First-principles data

According to r²SCAN, GaLa2N3 [C2/c, No. 15] has a rms displacement at 298 K (N, a) of 0.096 Å, a rms displacement at 298 K (N, b) of 0.089 Å and a rms displacement at 298 K (N, c) of 0.082 Å. According to r²SCAN+U, CoNiZnF6 [P-31c, No. 163] has a rms displacement at 298 K (Zn, c) of 0.098 Å, a rms displacement at 298 K (Zn, perpendicular to c) of 0.077 Å, a rms displacement at 298 K (Ni, c) of 0.073 Å, a rms displacement at 298 K (Ni, perpendicular to c) of 0.074 Å, a rms displacement at 298 K (Co, c) of 0.096 Å and a rms displacement at 298 K (Co, perpendicular to c) of 0.074 Å. At the r²SCAN+rVV10 level, SnBeCu2Te4 [I-4, No. 82] shows a rms displacement at 298 K (Cu, c) of 0.123 Å, a rms displacement at 298 K (Cu, perpendicular to c) of 0.125 Å, a rms displacement at 298 K (Be, c) of 0.114 Å, a rms displacement at 298 K (Be, perpendicular to c) of 0.116 Å, a rms displacement at 298 K (Sn, c) of 0.100 Å and a rms displacement at 298 K (Sn, perpendicular to c) of 0.103 Å. At the r²SCAN level, NaTmS2O8 [P2_1/m, No. 11] shows a rms displacement at 298 K (S, a) of 0.086 Å, a rms displacement at 298 K (S, b) of 0.087 Å, a rms displacement at 298 K (S, c) of 0.090 Å, a rms displacement at 298 K (O, a) of 0.114 Å, a rms displacement at 298 K (O, b) of 0.117 Å and a rms displacement at 298 K (O, c) of 0.116 Å.